Simulation summary

With r2SCAN+rVV10 with HSE06 band edges, we obtain for MgAl2O4(110)/ZnSe(110) a valence band offset of MgAl2O4 with respect to ZnSe of -2.79 eV and a conduction band offset of MgAl2O4 with respect to ZnSe of 2.14 eV.

With r2SCAN+rVV10 with HSE06 band edges, we obtain for Rb2S(111)/hexagonal MoTe2(0001) a valence band offset of Rb2S with respect to MoTe2 of 0.500 eV and a conduction band offset of Rb2S with respect to MoTe2 of 2.25 eV.

With r2SCAN+rVV10 with HSE06 band edges, we obtain for R-3m Bi2Te3(0001) on P42/mnm GeO2(101) a valence band offset of Bi2Te3 with respect to GeO2 of 2.97 eV.

With r2SCAN+rVV10 with HSE06 band edges, we obtain for Fm-3m LiF(100) on P63/mmc InSe(0001) a valence band offset of LiF with respect to InSe of -3.43 eV and a conduction band offset of LiF with respect to InSe of 7.30 eV.

Calculations on SnSe(010) (Cmcm)/SrIn2P2(0001) with r2SCAN+rVV10 with HSE06 band edges yield a valence band offset of SnSe with respect to SrIn2P2 of -0.352 eV and a conduction band offset of SnSe with respect to SrIn2P2 of -0.865 eV.

Calculations on Sr2Ta2O7(010)/Bi2O2Se(103) with r2SCAN+rVV10 with HSE06 band edges yield a valence band offset of Sr2Ta2O7 with respect to Bi2O2Se of -2.45 eV.

Calculations on Fd-3m Mg2GeO4(111) on P-3m1 Mg3Nb6O11(0001) with r2SCAN+rVV10 with HSE06 band edges yield a valence band offset of Mg2GeO4 with respect to Mg3Nb6O11 of -3.74 eV and a conduction band offset of Mg2GeO4 with respect to Mg3Nb6O11 of 0.326 eV.

With r2SCAN+rVV10 with HSE06 band edges, we obtain for Fm-3m BaS(100) on I41/amd HfSiO4(110) a valence band offset of BaS with respect to HfSiO4 of 4.14 eV and a conduction band offset of BaS with respect to HfSiO4 of -0.0871 eV.

With r2SCAN+rVV10 with HSE06 band edges, we obtain for GeAsSe(001)/triclinic HfZrO4(001) [baddeleyite (001)] a valence band offset of GeAsSe with respect to HfZrO4 of 1.41 eV and a conduction band offset of GeAsSe with respect to HfZrO4 of -1.68 eV.

With r2SCAN+rVV10 with HSE06 band edges, we obtain for R3m ZrCl2(0001) on F-43m CdSe(110) a valence band offset of ZrCl2 with respect to CdSe of 1.59 eV and a conduction band offset of ZrCl2 with respect to CdSe of 1.56 eV.

With r2SCAN+rVV10 with HSE06 band edges, we obtain for Te(10-10)/GaGeTe(0001) a valence band offset of Te with respect to GaGeTe of -0.03 eV and a conduction band offset of Te with respect to GaGeTe of -0.42 eV.

With r2SCAN+rVV10 with HSE06 band edges, we obtain for I-42d ZnSnAs2(101) on I-42d CdGeAs2(101), fit 2 (remark: not checked against measurements) a valence band offset of ZnSnAs2 with respect to CdGeAs2 of 0.01 eV and a conduction band offset of ZnSnAs2 with respect to CdGeAs2 of 0.20 eV.